DFT results

According to PET-OMAD-S (machine-learned potential), InAlBAs₃ (space group Pmn2₁) has a lowest optical phonon at the zone centre (negative if imaginary) of 47.26 cm⁻¹, a mean linear thermal expansion coefficient at 300 K of 4.409 10⁻⁶/K, a mean Grüneisen parameter at 300 K of 0.560, a heat capacity at constant pressure at 300 K of 130.32 J/(mol K) and an entropy at 298.15 K of 173.64 J/(mol K).

According to r²SCAN, ScZr3Ni2 (space group Pmc21) has an energy above hull of 72 meV/atom, a cohesive energy of 5.33 eV/atom, a states at Fermi level of 0.76 per eV per atom, an unenhanced Sommerfeld coefficient of 10.74 mJ/(mol K²) and a density of 6.30 g/cm³.

According to PBEsol+DMFT, Ru3Al2Co7 (space group P3m1) has an electronic heat capacity coefficient γ of 93.22 mJ/(mol K²).

According to r²SCAN, Ba₂Ca₂Mg₃ (space group Cmmm) has an energy above hull of 95 meV/atom, a cohesive energy of 1.90 eV/atom, a states at Fermi level of 0.79 per eV per atom, an unenhanced Sommerfeld coefficient of 13.02 mJ/(mol K²) and a density of 2.57 g/cm³.